Simulation summary

r²SCAN gives Bi3TiO7 [C2221] an occupation n_2p per O atom of 4.9 and an oxygen 2p band centre (filled states only, Fermi level at zero) of -2.99 eV.
r2SCAN+U gives F6 Ni1 Pd1 Rb1 [C2] an occupation n_4p per Rb atom of 6.0, a band center ε_4p − E_VBM of occupied Rb states of -8.54 eV, an occupation n_3d per Ni atom of 8.1, a band center ε_3d − E_VBM of occupied Ni states of -2.61 eV, an occupation n_4d per Pd atom of 7.9 and a band center ε_4d − E_VBM of occupied Pd states of -3.05 eV.
r2SCAN+rVV10 gives PbYGaCl6 [P42nm] an occupation n_6s per Pb atom of 2.0, a band center ε_6s − E_VBM of occupied Pb states of -6.65 eV, an occupation n_6p per Pb atom of 1.2, an occupation n_4d per Y atom of 1.6, an occupation n_4s per Ga atom of 2.0 and a band center ε_4s − E_VBM of occupied Ga states of -2.38 eV.
r²SCAN predicts that Au2AgIn [Fm-3m] has an occupation n_5p per In atom of 2.5 and an indium 5p band centre (filled states only, Fermi level at zero) of -3.88 eV.